DFT results

At the r²SCAN+rVV10 level, MnSb2Se6Tl3 (C2/m) shows a shortest Mn–Se bond length of 2.69 angstrom, a shortest Sb–Se bond length of 2.86 angstrom and a shortest Tl–Se bond length of 3.15 angstrom.

According to r2SCAN, AgMnPt6 (P4/mmm) has a heat of formation of -0.3 eV per atom.

According to r²SCAN+rVV10, LiSc2Te3 (Immm) has a Sc 3d electron count per atom (filled states) of 1.8, a DOS-weighted average of E − E_F over occupied Sc 3d states of -3.10 eV, a Te 5s electron count per atom (filled states) of 1.7, a DOS-weighted average of E − E_F over occupied Te 5s states of -12.26 eV, a Te 5p electron count per atom (filled states) of 4.8 and a DOS-weighted average of E − E_F over occupied Te 5p states of -3.88 eV.

According to r2SCAN, InRhSb (F-43m) has a B_0 of 113 GPa.

At the HSE06 level, a randomly mixed alloy of Hf0.975Si0.025O2 (P2_1/c) shows a calculated energy gap of 5.7 eV.

According to HSE06, DyLaRb2Se4 (P2/m) (remark: 4f levels left out) has a calculated energy gap of 2.8 eV.

At the r2SCAN level, Mg6ZnSb (Amm2) shows an average Bader volume of Mg of 9.9 Å3, an average Bader volume of Zn of 39.9 Å3 and an average Bader volume of Sb of 48.6 Å3.

According to r²SCAN with HSE06 band edges, the copper self-interstitial in CuO6Y3 (P-1) (remark: further charges may be stable) has a ZPL position for hole capture by a center of charge +1 of 1.48 eV.

According to r²SCAN+rVV10, Ba8H2OSb4 (I4/mmm) has an O 2p electron count per atom (filled states) of 5.3, an O 2p-band center vs. VBM (occupied states) of -2.77 eV, a H 1s electron count per atom (filled states) of 1.6 and a H 1s-band center vs. VBM (occupied states) of -3.34 eV.

At the r²SCAN+rVV10 level, the fcc Ni(100)/orthorhombic Bi2SiO5(100) interface shows a shortest interatomic distance across the interface of 1.94 angstrom.

At the r2SCAN level, O6Sc2Se (P321) shows a B_0 of 175 GPa.

According to r2SCAN, orthorhombic lead(II) zirconate has an E(VB) − E(VB−1) of 0.00 eV.

At the r2SCAN level, MgZr2Ir9 (P4/mmm) (remark: metallic, and in good metals electrons carry most of the heat) shows a bulk-to-shear modulus ratio of 2.03, a longitudinal sound velocity v_L of 5.09 km/s, a transverse acoustic velocity of 2.78 km/s, a mean acoustic wave velocity of 3.10 km/s, a Debye temp. of 372 K and a minimum lattice thermal conductivity κ_min of 0.97 W/m·K.

According to r2SCAN, Ni3Sn2Sr (C2/m) has an absorption cross section per unit volume of a small sphere in water from 400 to 700 nm of 27 μm²/μm³ and an absorption cross section per unit volume of a small sphere in water from 700 to 1350 nm of 7.0 μm²/μm³.

At the r2SCAN level, Ni2Sn2Y3 (Immm) shows a Bader partial charge averaged over Y sites of 1.64 e, a Bader partial charge averaged over Ni sites of -0.97 e and a Bader partial charge averaged over Sn sites of -1.49 e.

At the SevenNet-l3i5 (machine-learned potential) level, SrCa2LaNi (P4/mmm) shows a G_VRH of 9.94 GPa, a VRH Young's modulus of 26.85 GPa, an elastic stiffness constant C11 of 40.26 GPa, an elastic stiffness constant C12 of 19.24 GPa, an elastic stiffness constant C13 of 22.88 GPa and an elastic stiffness constant C33 of 68.96 GPa.